[MS2] Ba2STe [P4/mmm]: cell volume V = 153.7 Å³, number of formula units Z = 1
[r²SCAN] MgAu2O4 [#20]: cell volume V (28 atoms) = 348.3 Å³